compound & symmetry & theory & remark & result \\
\hline
1T-chromium ditelluride & - & r2SCAN & - & volume of the unit cell 80.49 Å³; number of formula units Z 1 \\
rhodium(III) bromide & #12 & rVV10 & - & unit cell volume 425.0 Å³; number of formula units Z 4 \\
Sc-Au-Ga compound Sc$_{2}$AuGa$_{3}$ & #156 & OFR2 & - & volume of the conventional unit cell (Z = 1) 107.1 Å³ \\
beryllium fluoride & #180 & PBEsol & - & cell volume V 110.9 Å³; number of formula units Z 3 \\
AuCrF4 & P21/m & PBE+U & - & unit cell volume 190.1 Å³; number of formula units Z 2 \\
yttrium copper telluride (YCuTe$_{2}$) & #62 & r2SCAN & - & unit-cell volume (Z = 4) 455.0 Å³; volume per atom 28.44 Å³ \\
ruthenium cobalt platinum silicide (RuCo$_{2}$PtSi$_{8}$) & #160 & PET-OMat-S (machine-learned potential) & - & volume of the conventional unit cell (hexagonal axes) 515.0 Å³; number of atoms in the cell 36 \\
strontium cadmium germanide (SrCd$_{4}$Ge$_{3}$) & #123 & r2SCAN & doubtful & unit cell volume (Z = 1) 189.9 Å³ \\
TlMg2SbO6 & R3 & r²SCAN+rVV10 & - & unit cell volume (hexagonal axes, 30 atoms) 342.0 Å³ \\
F$_{2}$InO$_{4}$Re & #1 & r²SCAN+rVV10 & - & unit-cell volume 104.6 Å³; number of formula units Z 1 \\
H$_{2}$O$_{6}$TeZr & #148 & PBE & - & unit cell volume (hexagonal axes, 30 atoms) 283.1 Å³ \\
TlPb & R-3m & PBEsol & - & unit cell volume (hexagonal axes) 175.3 Å³; number of formula units Z 3 \\
BaGaGeH & #156 & r2SCAN & - & volume of the conventional unit cell (Z = 1) 85.12 Å³ \\
C$_{16}$H$_{11}$IO & #1 & r²SCAN+D3(BJ) & - & unit cell volume 315.6 Å³; number of atoms in the cell 29; volume per atom 10.88 Å³ \\
Cu$_{2}$S$_{4}$SiSr & #121 & r2SCAN & - & unit-cell volume 315.8 Å³; number of formula units Z 2; volume per atom 19.74 Å³ \\
CsHK$_{2}$Te & #123 & PBEsol & - & cell volume (5 atoms) 165.8 Å³; volume per atom 33.16 Å³ \\
Mo-Mn-Be compound Mo$_{2}$MnBe$_{3}$ & #194 & r2SCAN & - & volume of the conventional unit cell 135.4 Å³; number of atoms in the cell 12 \\
MgNiIn & Pnma & r2SCAN & - & cell volume V 225.5 Å³; number of atoms in the cell 12 \\
Nb5Se2S2 & C2/m & PBEsol & - & volume of the unit cell (Z = 2) 314.5 Å³; volume per atom 17.47 Å³ \\
M-type yttrium tantalate & - & LDA & - & volume of the conventional unit cell (24 atoms) 281.7 Å³ \\
matlockite-type BaBrF & - & PBE & - & unit cell volume 156.4 Å³; number of formula units Z 2 \\
Pt-Cu-Ag compound Pt$_{2}$Cu$_{3}$Ag$_{3}$ & #69 & r2SCAN & - & conventional cell volume (Z = 4) 467.8 Å³; volume per atom 14.62 Å³ \\
Ag$_{2}$CuPS$_{4}$ & #82 & SCAN+rVV10 & - & cell volume 310.7 Å³; number of atoms in the cell 16 \\
monoclinic potassium chlorate & #11 & BEEF-vdW & - & unit cell volume 190.4 Å³; number of formula units Z 2 \\
RhPt2Zn & I-4m2 & r2SCAN & - & volume of the conventional unit cell (8 atoms) 115.5 Å³ \\
NbNiGe & I4/mmm & PBEsol & - & unit-cell volume (Z = 4) 168.5 Å³; volume per atom 14.04 Å³ \\
Ba-Sr-Mg compound Ba$_{4}$SrMg & #123 & r2SCAN & - & unit cell volume (Z = 1) 346.3 Å³; volume per atom 57.71 Å³ \\
Li6TiSi & P4/mbm & r2SCAN & - & unit cell volume (Z = 10) 1560 Å³ \\
titanium rhodium phosphide (TiRhP) & #62 & r2SCAN & - & cell volume V (Z = 4) 164.0 Å³ \\
barium manganese iron oxide (Ba$_{2}$MnFeO$_{6}$) & #5 & r²SCAN+U & - & unit-cell volume (40 atoms) 520.0 Å³ \\
strontium tin antimonide (SrSn$_{2}$Sb$_{2}$) & #164 & PBE & - & unit cell volume (Z = 1) 172.5 Å³; volume per atom 34.50 Å³ \\
GaAlP2 & P3m1 & r2SCAN & - & unit-cell volume 81.70 Å³; number of formula units Z 1 \\